Simulation summary

| compound | space group | case | method | result |
|---|---|---|---|---|
| Ce2CoSi3 | P6/mmm | (20-21) surface, ending in CoSi3 over 4 Ce | r2SCAN meta-GGA | Si surface-atom displacement along the outward normal, referenced to the slab center -0.09 Å; Co surface-atom displacement along the outward normal, referenced to the slab center -1.07 Å |
| La5N4F | Immm | (001) surface, ending in half a plane of LaF over N | r2SCAN meta-GGA | La surface-atom displacement along the outward normal, referenced to the slab center -0.26 Å; F surface-atom displacement along the outward normal, referenced to the slab center -0.22 Å |